Calculated properties

zircon-type ScPO4 (space group I41/amd) | the Bethe-Salpeter equation for an X-ray absorption spectrum (on r2SCAN's bands) | σ_abs at the first O K-edge XAS peak (BSE): 1.16 Mb
orthorhombic antiperovskite Sr3SiO | the Bethe-Salpeter equation for an X-ray absorption spectrum (on r2SCAN's bands) | σ_abs at the first O K-edge XAS peak (BSE): 1.62 Mb
ScRuNOF6 (space group Cm) | the Bethe-Salpeter equation for an X-ray absorption spectrum (on r2SCAN's bands) (remark: at one of O's 2 sites) | σ_abs at the first O K-edge XAS peak (BSE): 6.76 Mb